First-principles data

scandium niobate (ScNbO₄) (P4̄m2) was studied in r²SCAN (remark: doubtful), where its electron effective mass equals 0.67 electron masses.
Within r²SCAN+rVV10, Li₂MgSe₄Si (I4̄2m) is found to have a density of 3.44 g/cm³ and a cohesive energy of 3.70 eV/atom.
Within GGA-PBEsol, SSeZn₂ (P4̄m2) is found to have a theoretical band gap of 1.35 eV.
ZnCo(SeO3)2 (P21) was studied in r²SCAN+U, where its formation energy equals -1.16 eV per atom.